DFT results

crystal, space group, case, method, remark, result
KCuS, Pnma, substitutional N impurity at the S site, r2SCAN+rVV10 with HSE06 band edges, -, 300 K emission peak width (FWHM) for capture of a VBM hole by the -1 charge state 0.33 eV
Cu2Al2Te3S, C2, S vacancy, r2SCAN+rVV10 with HSE06 band edges, -, 300 K emission peak width (FWHM) for capture of a VBM hole by the -1 charge state 0.22 eV
calcite-type zinc(II) carbonate, -, substitutional Li impurity at the Zn site, r2SCAN with HSE06 band edges, further charges may be stable, luminescence band width at 300 K for capture of an electron by the defect with charge 0 0.76 eV
ZnIn2Se2S2, P1, substitutional Fe impurity at the Zn site, r2SCAN+rVV10 with HSE06 band edges, -, luminescence band width at 300 K for capture of an electron by the defect with charge +1 0.27 eV
moissanite-6H (carborundum), -, "substitutional Co impurity at the Si site, Wyckoff site 2b, x = 1/3, y = 2/3, z = 0.17", HSE, -, luminescence band width at 300 K for capture of an electron by the defect with charge 0 0.45 eV
MgB2C2, Cmce, "substitutional vanadium impurity at the Mg site, Wyckoff 8d, x = 0.15, y = 0, z = 0", r2SCAN with HSE06 band edges, -, luminescence band width at 300 K for capture of an electron by the defect with charge +1 0.30 eV
Al4CO4, Cmc21, "N on O's site, site 4a at 0 0.2 0.84", r2SCAN with HSE06 band edges, -, luminescence band width at 300 K for capture of an electron by the defect with charge 0 0.66 eV
brannerite-type zinc metavanadate, -, vanadium vacancy, r2SCAN with HSE06 band edges, further charges may be stable, 300 K emission peak width (FWHM) for capture of a VBM hole by the -5 charge state 0.44 eV
Tb3CuSnS7, P63, Ni on Sn's site, r2SCAN with HSE06 band edges, further charges may be stable, luminescence band width at 300 K for capture of an electron by the defect with charge -1 0.35 eV
Bi2In4S9, P-3c1, "substitutional Cr impurity at the In site, crystallographic site 4d, x/a = 1/3, y/b = 2/3, z/c = 0.02", r2SCAN with HSE06 band edges, further charges may be stable, 300 K emission peak width (FWHM) for capture of a VBM hole by the -1 charge state 0.32 eV
Fe3Al2Si3, P-1, "substitutional In impurity at the Si site, 2i site at (0.46, 0.59, 0.65)", r2SCAN with HSE06 band edges, further charges may be stable, 300 K emission peak width (FWHM) for capture of a VBM hole by the -2 charge state 0.20 eV
β-Ga2O3, C2/m, "Cu on Ga's site, site 4i at 0.34 0 0.19", r2SCAN with HSE06 band edges, further charges may be stable, 300 K emission peak width (FWHM) for capture of a VBM hole by the -1 charge state 0.57 eV